| formula | space group | theory | result |
|---|---|---|---|
| Sr2Rh2Sn | C2/c, monoclinic | r²SCAN | principal component of the electric field gradient at the strontium site 7.35 ×10²¹ V/m²; strontium electric field gradient (EFG) asymmetry parameter 0.94; size of the Sr NMR quadrupolar coupling CQ 54.2 MHz; highest NQR transition frequency for Sr 8.35 MHz; principal component of the electric field gradient at the rhodium site -3.78 ×10²¹ V/m²; rhodium electric field gradient (EFG) asymmetry parameter 0.37 |
| La2Ni4AuAs3 | P-4m2, tetragonal | r²SCAN | principal component of the electric field gradient at the lanthanum site 0.30 ×10²¹ V/m²; size of the La NMR quadrupolar coupling CQ 1.48 MHz; highest NQR transition frequency for La 0.315 MHz |
| ScOsH5 | Cmcm, orthorhombic | r²SCAN | principal component of the electric field gradient at the scandium site -2.12 ×10²¹ V/m²; scandium electric field gradient (EFG) asymmetry parameter 0.05; size of the Sc NMR quadrupolar coupling CQ 11.3 MHz; highest NQR transition frequency for Sc 2.41 MHz |
| LaCuBr4 | C2/c, monoclinic | r2SCAN+rVV10 | principal component of the electric field gradient at the lanthanum site 8.81 ×10²¹ V/m²; lanthanum electric field gradient (EFG) asymmetry parameter 0.13; size of the La NMR quadrupolar coupling CQ 43.9 MHz; highest NQR transition frequency for La 9.38 MHz; principal component of the electric field gradient at the copper site 1.55 ×10²¹ V/m²; copper electric field gradient (EFG) asymmetry parameter 0.49 |
| Ca4Sb6O19 | I23, cubic | r²SCAN | principal component of the electric field gradient at the calcium site -2.38 ×10²¹ V/m²; calcium electric field gradient (EFG) asymmetry parameter 0.00; size of the Ca NMR quadrupolar coupling CQ 2.35 MHz; highest NQR transition frequency for Ca 0.503 MHz; principal component of the electric field gradient at the antimony site -2.56 ×10²¹ V/m²; antimony electric field gradient (EFG) asymmetry parameter 0.23 |
| YZr2F11 | Ibam, orthorhombic | r²SCAN | principal component of the electric field gradient at the yttrium site 6.01 ×10²¹ V/m²; yttrium electric field gradient (EFG) asymmetry parameter 0.23; principal component of the electric field gradient at the zirconium site -6.43 ×10²¹ V/m²; zirconium electric field gradient (EFG) asymmetry parameter 0.40; size of the Zr NMR quadrupolar coupling CQ 27.3 MHz; highest NQR transition frequency for Zr 7.97 MHz |
| SrS3O9 | P21, monoclinic | r²SCAN | principal component of the electric field gradient at the strontium site 3.72 ×10²¹ V/m²; strontium electric field gradient (EFG) asymmetry parameter 0.73; size of the Sr NMR quadrupolar coupling CQ 27.4 MHz; highest NQR transition frequency for Sr 4.37 MHz |
| AuSn3Te2 | I4/mmm, tetragonal | r2SCAN+rVV10 | principal component of the electric field gradient at the tellurium site -1.14 ×10²¹ V/m²; tellurium electric field gradient (EFG) asymmetry parameter 0.00 |
| CsTa(AsO4)2 | C2/m, monoclinic | r²SCAN | principal component of the electric field gradient at the cesium site 4.67 ×10²¹ V/m²; cesium electric field gradient (EFG) asymmetry parameter 0.95; size of the Cs NMR quadrupolar coupling CQ 0.387 MHz; highest NQR transition frequency for Cs 0.075 MHz; principal component of the electric field gradient at the tantalum site 7.03 ×10²¹ V/m²; tantalum electric field gradient (EFG) asymmetry parameter 0.67 |
| Ca2Pd2Sn3 | C2/m, monoclinic | r²SCAN | principal component of the electric field gradient at the calcium site -1.60 ×10²¹ V/m²; calcium electric field gradient (EFG) asymmetry parameter 0.56; size of the Ca NMR quadrupolar coupling CQ 1.58 MHz; highest NQR transition frequency for Ca 0.327 MHz; principal component of the electric field gradient at the palladium site 2.11 ×10²¹ V/m²; palladium electric field gradient (EFG) asymmetry parameter 0.82 |
| C20H15I2NO | P-1, triclinic | r2SCAN+rVV10 | principal component of the electric field gradient at the oxygen site -14.6 ×10²¹ V/m²; oxygen electric field gradient (EFG) asymmetry parameter 0.23; size of the O NMR quadrupolar coupling CQ 9.06 MHz; highest NQR transition frequency for O 2.69 MHz; principal component of the electric field gradient at the nitrogen site -8.82 ×10²¹ V/m²; nitrogen electric field gradient (EFG) asymmetry parameter 0.06 |
| Tl2ReI2Cl4 | C2/m, monoclinic | r2SCAN+rVV10 | principal component of the electric field gradient at the iodine site 40.7 ×10²¹ V/m²; iodine electric field gradient (EFG) asymmetry parameter 0.03; size of the I NMR quadrupolar coupling CQ 678 MHz; highest NQR transition frequency for I 203 MHz; principal component of the electric field gradient at the chlorine site 13.2 ×10²¹ V/m²; chlorine electric field gradient (EFG) asymmetry parameter 0.05 |